FeGa4Al (I4/mcm); r2SCAN; ΔE for the lowest-energy site swap of two unlike atoms 0.11 eV